crystal & space group & functional & result \\
\hline
InAl5As3P3 & P3m1 & MACE-MPA-0 (machine-learned potential) & cell volume (12 atoms) 273.3 Å³ \\
CdThBr6 & R-3 & r2SCAN+rVV10 & unit cell volume (hexagonal axes, 24 atoms) 778.1 Å³; volume per atom 32.42 Å³ \\
rhombohedral Zn$_{5}$SSe$_{4}$ & R3m & LDA & unit cell volume (hexagonal axes, 30 atoms) 635.3 Å³ \\
tetragonal Ti$_{3}$MnPd$_{4}$ & P4/mmm & PET-OMat-S (machine-learned potential) & unit-cell volume (8 atoms) 120.5 Å³; volume per atom 15.06 Å³ \\
tetragonal YGa$_{6}$AlN$_{8}$ & P$\bar{4}$2m & PET-OMAD-S (machine-learned potential) & volume of the unit cell (Z = 1) 191.6 Å³ \\
tetragonal Cs$_{4}$Mg$_{2}$CoMn(CN)$_{12}$ & P4/mmm & r2SCAN & cell volume V 563.5 Å³; number of atoms in the cell 32 \\
orthorhombic Ag$_{2}$InSn$_{3}$ & Fmm2 & r2SCAN-L & cell volume 573.1 Å³; number of atoms in the cell 24; volume per atom 23.88 Å³ \\
ThMn12-type YCo$_{12}$ & - & r2SCAN & conventional cell volume (26 atoms) 314.1 Å³ \\
orthorhombic Mg$_{2}$TeO$_{5}$ & Cmcm & r2SCAN & unit cell volume (32 atoms) 387.4 Å³ \\
tetragonal Pd$_{5}$PbGe & P4/mmm & r2SCAN & cell volume V (Z = 1) 116.2 Å³ \\
Mo2CAs & Pmm2 & r2SCAN & volume of the unit cell 159.5 Å³; number of atoms in the cell 12; volume per atom 13.29 Å³ \\
orthorhombic Sn$_{2}$Si & Imma & r2SCAN & volume of the conventional unit cell 353.2 Å³; number of formula units Z 4 \\
tetragonal ZrTi$_{2}$Si$_{2}$ & P4/mbm & r2SCAN+SOC & conventional cell volume 162.8 Å³; number of atoms in the cell 10; volume per atom 16.28 Å³ \\
trigonal CsInBiH & P3m1 & r2SCAN+rVV10 & unit cell volume 130.7 Å³; number of formula units Z 1 \\
orthorhombic TaNi$_{2}$B$_{4}$ & Immm & SevenNet-0 (machine-learned potential) & unit cell volume 124.1 Å³; number of formula units Z 2 \\
MnP-type ZrTe & Pnma & HISS & volume of the unit cell (8 atoms) 193.7 Å³ \\
L12 VCo$_{3}$ & - & r2SCAN & unit cell volume (Z = 1) 43.32 Å³ \\
cubic In$_{4}$SnS$_{4}$ & Pa$\bar{3}$ & HSE06 & cell volume (72 atoms) 1986 Å³; volume per atom 27.58 Å³ \\
monoclinic MgZn$_{2}$Be$_{2}$Te$_{5}$ & Pc & r2SCAN+rVV10 & unit cell volume (Z = 4) 1064 Å³ \\
trigonal Mg$_{3}$Cd$_{2}$ZnSe$_{6}$ & P3m1 & r2SCAN & volume of the conventional unit cell (Z = 1) 318.2 Å³ \\
RbCu3HfSe4 & P-43m & MACE-MPA-0 (machine-learned potential) & unit cell volume 252.9 Å³; number of formula units Z 1 \\
tetragonal Ni₄HoP₂ & P4₂/mnm & r2SCAN & conventional cell volume 176.4 Å³; number of atoms in the cell 14 \\
titanium(IV) oxide(B) & - & r2SCAN & cell volume V (24 atoms) 285.4 Å³ \\
vacancy-ordered double perovskite caesium hafnium chloride & - & PET-OMat-S (machine-learned potential) & cell volume (Z = 4) 1241 Å³; volume per atom 34.47 Å³ \\